Simulation summary

CoF₄ in I4̄3m
functional: r2SCAN+U
volume of the conventional unit cell (Z = 2): 156.8 Å³